crystal & symmetry & system & functional & m*_DOS,h (HSE06 bands) [m_e] \\
\hline
MgHfN2 & R-3m & carriers: holes & PBEsol, with HSE06's band energies & 0.80 \\